DFT results

| Formula | Space group | Method | Hull distance [meV atom⁻¹] | Cohesive energy per atom [eV/atom] | Crystal density [g cm⁻³] | DFT+SOC formation energy [eV/atom] |
|---|---|---|---|---|---|---|
| NaCaPaO4 | Imma | r2SCAN meta-GGA | 72 | 6.24 | 5.11 | -3.272 |